DFT results

Heusler FeCo2Ge in Fm-3m, at 5 GPa by DFT-PBE -> mean Fermi speed 2.731 10⁵ m/s, maximum spin magnetic moment on a single atom 2.809 μ_B